DFT results

When BaSnS3 (No. 221) is calculated with SevenNet-l3i5 (machine-learned potential), the unit cell volume is 132.7 Å³ and the number of atoms in the cell is 5.
When CrNiP2 (No. 164) is calculated with PBEsol, the conventional cell volume (Z = 1) is 48.49 Å³.
When ZrSSe (No. 166) is calculated with HSE06+D3(BJ), the unit cell volume (hexagonal axes, Z = 6) is 412.4 Å³.
We ran r²SCAN on Sc8Fe2Ga (No. 12) and found that its volume of the conventional unit cell is 466.0 Å³ and its number of atoms in the cell is 22.
When Ba11Ta6S26 (P1) is calculated with r2SCAN+rVV10, the volume of the unit cell is 1129 Å³ and the number of atoms in the cell is 43.
We ran PBEsol on BaH2 (P63/mmc) and found that its volume of the conventional unit cell is 97.26 Å³ and its number of formula units Z is 2.
When SrCa5S2Se4 (No. 12) is calculated with PET-OMat-S (machine-learned potential), the conventional cell volume is 629.3 Å³, the number of formula units Z is 2 and the volume per atom is 26.22 Å³.
When Pt2InSb (P-6m2) is calculated with r²SCAN, the unit cell volume (4 atoms) is 81.56 Å³.
We ran PBEsol on YNiP2 (No. 119) and found that its conventional cell volume is 129.1 Å³, its number of formula units Z is 2 and its volume per atom is 16.14 Å³.
When Ba3CaAg2 (No. 12) is calculated with r²SCAN, the cell volume is 1049 Å³ and the number of formula units Z is 4.
We ran r2SCAN+D3(BJ) on cubic CsPbCl3 and found that its unit-cell volume is 178.5 Å³ and its number of atoms in the cell is 5.
When Sr3P2 (No. 164) is calculated with PET-MAD-S 1.6 (machine-learned potential) (remark: doubtful: it relaxed to a cell whose proportions differ from the given one's by over 8%), the unit cell volume (Z = 1) is 156.0 Å³.
When CO2 (P63/mmc) is calculated with LDA, the unit cell volume is 125.4 Å³ and the number of atoms in the cell is 12.
When CdZnTe2 (No. 122) is calculated with Stillinger-Weber (force field), the conventional cell volume (16 atoms) is 497.0 Å³.
When HgZnGaSb2 (P2/m) is calculated with PET-OMat-S (machine-learned potential), the conventional cell volume (Z = 1) is 136.5 Å³.
When GeSi7 (No. 115) is calculated with GFN1-xTB (tight binding), the unit cell volume is 178.0 Å³ and the number of formula units Z is 1.
When ScTi9N9 (No. 2) is calculated with r²SCAN, the volume of the conventional unit cell (Z = 1) is 192.5 Å³.
We ran r²SCAN on NdSm2Ta3O12 (P21/c) and found that its cell volume V is 938.9 Å³, its number of atoms in the cell is 72 and its volume per atom is 13.04 Å³.
When HfTiO4 (No. 166) is calculated with PBEsol, the cell volume (hexagonal axes, 18 atoms) is 177.7 Å³.
When Sr2CuSn6 (No. 38) is calculated with r2SCAN+rVV10, the volume of the unit cell (18 atoms) is 501.5 Å³.
We ran PBEsol on HfZr4 (No. 71) and found that its cell volume is 220.2 Å³ and its number of formula units Z is 2.
When Ca3Al2Si2 (No. 71) is calculated with PBEsol, the unit cell volume (14 atoms) is 333.0 Å³ and the volume per atom is 23.78 Å³.
When Rb2SiH6 (No. 225) is calculated with r2SCAN+rVV10, the unit-cell volume is 518.4 Å³ and the number of formula units Z is 4.
We ran PBE+D3(BJ) on GaSb and found that its conventional cell volume (8 atoms) is 230.0 Å³.
When Mg2Sn3S3Se2 (No. 166) is calculated with PBEsol, the volume of the conventional unit cell (hexagonal axes, 30 atoms) is 676.2 Å³ and the volume per atom is 22.54 Å³.
When BaSrZn2F8 (No. 82) is calculated with r²SCAN, the volume of the conventional unit cell is 371.5 Å³, the number of formula units Z is 2 and the volume per atom is 15.48 Å³.
We ran MACE-MPA-0+D3(BJ) (machine-learned potential) on In3GaAs4 (No. 215) and found that its unit cell volume (8 atoms) is 218.2 Å³.
When Lu4S5O (No. 5) is calculated with PET-MAD-S 1.6 (machine-learned potential), the volume of the unit cell is 432.0 Å³ and the number of atoms in the cell is 20.
When CsTaCl6 (No. 216) is calculated with SCAN, the unit cell volume is 1066 Å³ and the number of atoms in the cell is 32.
We ran r²SCAN on SrTiInSi2 (No. 11) and found that its unit cell volume is 1732 Å³, its number of atoms in the cell is 80 and its volume per atom is 21.65 Å³.
When CdHgZn2Se4 (P3m1) is calculated with r2SCAN+D3(BJ)+SOC, the cell volume (8 atoms) is 202.8 Å³.
When Mg3Zn2O5 (No. 166) is calculated with PET-OMat-S (machine-learned potential), the unit cell volume (hexagonal axes, 30 atoms) is 296.1 Å³.